{"compound": "Sr2La2TaNbV2O12", "space_group": "Pc", "system": "gap: own, wavelength: 589, thickness: 30", "method": "r2SCAN+U", "theoretical absorption onset relative to the band gap [eV]": 0.26, "theoretical Kane energy EP of the lowest direct interband transition [eV]": 0.00, "n at 589 nm": 2.10, "birefringence at 589 nm": 0.323}
{"compound": "Hg2WO4", "space_group": "C2/c", "system": "gap: G0W0, wavelength: 589, thickness: 500", "method": "an independent-particle absorption spectrum (r2SCAN, shifted to G0W0's gap)", "theoretical absorption onset relative to the band gap [eV]": 0.16, "n at 589 nm": 2.38, "birefringence at 589 nm": 0.467}